Compound & Symmetry & Case & Method & Remark & Scalar surface stress ½ Tr f (positive if tensile) [N/m] \\
\hline
Co$_2$Ir$_3$ & R-3m & (10-11) surface, outermost layer half a plane of Ir, subsurface Ir and Co & r2SCAN & - & 1.9 \\
monoclinic AgSCN & - & (010) surface, outermost layer S, subsurface C & r2SCAN & - & 0.2 \\
Mg$_8$IrAu$_2$ & C2/m & (20-1) surface, outermost layer Mg, subsurface Au & r2SCAN & - & -0.1 \\
Pd5B2 & C2/c & (100) surface, ending in Pd over B & r2SCAN & - & 2.2 \\
Tm(OH)$_2$Cl & P2$_1$/m & (10-1) surface, outermost layer O, subsurface H & r2SCAN+rVV10 & 4f levels left out & 1.3 \\
K$_3$Mn$_2$O$_8$ & R-3m & (0001) surface, outermost layer K, subsurface 3 O & r2SCAN & - & 0.2 \\
L21 YPd$_2$In & - & (111) surface, outermost layer half a plane of In, subsurface Pd & r2SCAN & - & 0.6 \\
Sr$_5$Nb$_5$O$_{17}$ & Pnnm & (100) surface, outermost layer 3 O (out of 5 O), subsurface 2 O (out of 5 O), O, Sr, Nb, Sr$_3$Nb$_3$O$_5$, Nb, Sr, O and 5 O & r2SCAN & - & 3.0 \\
Cs2B12H12 & Fm-3 & (111) surface, ending in 3 H over Cs & r2SCAN & - & 0.1 \\
Y$_2$PdAu & P2$_1$/m & (001) surface, outermost layer Y, subsurface Au & r2SCAN & - & 1.3 \\
ζ′-Au$_5$Sn & - & (10-11) surface, outermost layer half a plane of Sn, subsurface Au & r2SCAN & - & 0.9 \\
V$_6$GaSi & Pm-3 & (110) surface, outermost layer half a plane of V, subsurface 2 V and GaSi & r2SCAN & - & -0.3 \\
MnFeB$_2$ & P2$_1$/m & (012) surface, outermost layer 2 B, subsurface MnFe & r2SCAN & - & 4.5 \\
CsTmZnTe$_3$ & Cmcm & (001) surface, outermost layer half a plane of CsZnTe, subsurface Te & r2SCAN+rVV10 & 4f levels left out & 0.1 \\
Tm$_2$Pt & Pnma & (001) surface, outermost layer Tm, subsurface Pt & r2SCAN & - & 1.0 \\
CaCu$_4$P$_3$ & P4/mmm & (001) surface, outermost layer half a plane of Ca, subsurface P & r2SCAN & - & 2.6 \\
Rh2WO6 & P42/mnm & (110) surface, ending in 3 O over Rh4W2O6 & r2SCAN & - & 0.5 \\
AuV$_2$S$_4$ & Imm2 & (010) surface, outermost layer half a plane of Au, subsurface 2 S & r2SCAN & - & 1.0 \\
UAs$_2$ & P4/nmm & (100) surface, outermost layer UAs$_2$, subsurface UAs$_2$ & r2SCAN & - & 0.7 \\
K$_3$Os(SO$_2$)(CN)$_4$·H$_2$O & P-1 & (010) surface, outermost layer ONH, subsurface H & r2SCAN+rVV10 & - & 0.1 \\
InSbSe3 & Pnma & (001) surface, ending in Se over Sb & r2SCAN+rVV10 & - & 0.3 \\
La$_4$IrSe$_2$S & P2/m & (001) surface, outermost layer half a plane of Se, subsurface La & r2SCAN+rVV10 & - & -0.3 \\
FePd$_5$ & Cmmm & (110) surface, outermost layer half a plane of Fe, subsurface Pd & r2SCAN & - & 1.4 \\
gamma-Nb$_5$Si$_3$ & - & (10-11) surface, outermost layer half a plane of Nb, subsurface Si & r2SCAN & - & 0.0 \\